Simulation summary

FeLa₄Sb₂S₁₀ (space group Pbcm) / BLYP / unit cell volume 1665 Å³ / number of formula units Z 4
Pb2Si2GeC3 (space group Amm2) / DFT (PBEsol) / unit cell volume 267.5 Å³ / number of formula units Z 2
zirconium niobium nitride ZrNb₂N (space group P4/nmm) / HSE06 hybrid DFT / unit cell volume (Z = 2) 121.9 Å³ / volume per atom 15.23 Å³
SnGe2Si5 (space group Pmm2) / MACE-MPA-0 (machine-learned potential) / unit cell volume 182.4 Å³ / number of formula units Z 1
Ti2Co4CdSn (space group R-3m) / r2SCAN meta-GGA / unit cell volume (hexagonal axes, Z = 3) 334.1 Å³ / volume per atom 13.92 Å³
Ta-Ru-Pt-Co compound Ta₂Ru₂PtCo₃ (space group C2/m) / DFT-LDA / unit cell volume 208.2 Å³ / number of formula units Z 2 / volume per atom 13.01 Å³
lead protactinium oxide Pb₂Pa₂O₇ (space group Cmmm) / r2SCAN meta-GGA / unit cell volume (Z = 2) 340.6 Å³
GeC (space group P6₃/mmc) / GFN1-xTB (tight binding) (remark: doubtful: it relaxed to a cell whose proportions differ from the given one's by over 8%) / unit cell volume (4 atoms) 82.62 Å³ / volume per atom 20.65 Å³
lithium nickel oxide LiNi₂O₄ (space group P2/m) / r2SCAN meta-GGA / unit cell volume 65.87 Å³ / number of formula units Z 1
strontium iridium copper nitride Sr₂IrCuN₂ (space group Pmmm) / DFT (PBEsol) / unit cell volume (6 atoms) 105.1 Å³
Al₃In₂As₃Sb₂ (space group Imm2) / PET-MAD-S 1.6 (machine-learned potential) / unit cell volume 549.7 Å³ / number of formula units Z 2
Fe2SiO4 (space group C2/m) / r2SCAN meta-GGA / unit cell volume (Z = 2) 132.6 Å³
Na-Pt compound Na₂Pt (space group P6/mmm) / DFT (PBE) / unit cell volume (Z = 1) 58.14 Å³
scandium copper thallium phosphide ScCu₂TlP₂ (space group P-3m1) / r2SCAN meta-GGA / unit cell volume 110.9 Å³ / number of formula units Z 1
Sn (space group Cmmm) / MACE-MPA-0 (machine-learned potential) / unit cell volume (2 atoms) 58.40 Å³
barium calcium zirconium oxide BaCaZr₂O₆ (space group Pm) / DFT-LDA / unit cell volume 141.1 Å³ / number of atoms in the cell 10 / volume per atom 14.11 Å³
TiNbRu3Al (space group Amm2) / HISS / unit cell volume (Z = 2) 171.1 Å³
Li-Mn-Rh compound LiMn₂Rh₃ (space group P4/mmm) / PET-OMat-S (machine-learned potential) / unit cell volume 79.26 Å³ / number of atoms in the cell 6
sodium zirconium sulfide NaZrS₂ (space group R-3m) / r2SCAN meta-GGA / unit cell volume (hexagonal axes) 237.6 Å³ / number of atoms in the cell 12
lanthanum gold cadmium antimonide LaAuCdSb₂ (space group P3m1) / AM05 / unit cell volume (5 atoms) 146.5 Å³
Mo₂Tl₂TeO₉ (space group P2₁/c) / r²SCAN+rVV10 / unit cell volume 900.5 Å³ / number of atoms in the cell 56
tungsten nitride WN (space group P6₃/mmc) / rev-vdW-DF2 / unit cell volume (Z = 2) 40.23 Å³
Lu₁₂BeZr₁₀O₄₂S (space group Cm) / r2SCAN meta-GGA / unit cell volume (Z = 2) 2017 Å³ / volume per atom 15.28 Å³
cesium neodymium niobium oxide Cs₃NdNb₂O₈ (space group P-3m1) / r2SCAN meta-GGA / unit cell volume 298.5 Å³ / number of atoms in the cell 14 / volume per atom 21.32 Å³